SOGGA11 predicts that the neutral hydrogen interstitial in AtOTl3 (P6_3/mmc, No. 194) (30-site supercell) (remark: doubtful: differences from other cells or methods may come from unequal k-meshes, smearings or other settings) has a maximum local spin moment of 0.185 μ_B.

HSE06 hybrid DFT gives titanium manganese selenide (Ti4MnSe8) (R-3m, No. 166) a maximum local spin moment of 4.569 μ_B.

HSE06 hybrid DFT gives dysprosium cesium selenide (DyCsSe2) (R-3m, No. 166) (in the unit cell of DyTlSe2) a maximum local spin moment of 4.904 μ_B.

DFT (PBEsol) gives Hf3Zr2CrN6 (P2/m) a maximum local spin moment of 0.003 μ_B.

PBEsol+SOC gives NaLi2CrF6 (R-3) a maximum local spin moment of 2.798 μ_B and a maximum absolute m_orb over all atomic sites of 0.035 μ_B.

BEEF-vdW predicts that copper iron chloride (Cu2FeCl4) (I-42m, No. 121) has a maximum local spin moment of 3.377 μ_B.

DFT (PBEsol) predicts that NiP2O6 (nickel(II) metaphosphate) (C2/m, No. 12) has a maximum local spin moment of 1.615 μ_B.

vdW-DF2 gives sodium uranium oxide (Na2UO3) (C2/m, No. 12) a maximum local spin moment of 1.972 μ_B.